Q: What does r2SCAN+U give for triclinic Cr3(PO4)2 (chromium(II) phosphate) [P-1, #2]?
A: The unit-cell volume is 154.8 Å³ and the number of formula units Z is 1.

Task: estimate the r²SCAN result for Zr2Sn [I4/mcm].
Answer: cell volume V (Z = 4) 274.9 Å³

Task: estimate the r2SCAN+rVV10 result for orthorhombic TaNb3C2 [Pmn21, #31].
Answer: conventional cell volume 166.9 Å³ and number of formula units Z 2

Q: What does r²SCAN give for rock-salt lithium chloride [Fm-3m, #225] (remark: doubtful)?
A: The unit cell volume (Z = 4) is 130.6 Å³.

Q: What does r2SCAN+rVV10 give for LaHoH2I4 [P-6m2]?
A: The unit cell volume is 223.7 Å³, the number of formula units Z is 1 and the volume per atom is 27.96 Å³.

Q: What does PET-OMat-S (machine-learned potential) give for tetragonal Sr2FeNbO6 (strontium iron niobate) [P4/mmm, #123]?
A: The unit cell volume is 131.5 Å³, the number of formula units Z is 1 and the volume per atom is 13.15 Å³.

Q: What does PET-OMAD-S (machine-learned potential) give for tetragonal Ca4CdTe5 [I4/mmm, #139]?
A: The unit cell volume (20 atoms) is 608.1 Å³.

Q: What does r²SCAN give for orthorhombic Sc3Zr4CuSi5AsS5 [Cmcm, #63]?
A: The cell volume V (76 atoms) is 1327 Å³.

Task: estimate the PET-MAD-S 1.6 (machine-learned potential) result for trigonal RhPd2In6 [P-3m1, #164].
Answer: unit cell volume 194.8 Å³ and number of formula units Z 1

Task: estimate the r2SCAN+rVV10 result for monoclinic ZnIrB4C16N16 [C2/m, #12].
Answer: unit cell volume (Z = 2) 1121 Å³

Task: estimate the r²SCAN result for orthorhombic Ca2PN3 [Cmce, #64].
Answer: unit-cell volume 601.4 Å³, number of atoms in the cell 48 and volume per atom 12.53 Å³

Q: What does r²SCAN give for monoclinic AlIn4As2Sb3 [Cm, #8]?
A: The unit cell volume is 624.0 Å³, the number of atoms in the cell is 20 and the volume per atom is 31.20 Å³.

Task: estimate the PBEsol result for Ni3Au [R-3m].
Answer: unit cell volume (hexagonal axes, Z = 3) 148.5 Å³

Q: What does LDA give for zinc-blende titanium carbide [F-43m, #216]?
A: The conventional cell volume (8 atoms) is 100.7 Å³.

Task: estimate the r²SCAN result for tetragonal Ti2MoCu [P4/mmm, #123].
Answer: unit-cell volume 60.53 Å³ and number of formula units Z 1

Q: What does r2SCAN+D4 give for CsMnBr3 [P63/mmc]?
A: The unit-cell volume is 323.6 Å³ and the number of formula units Z is 2.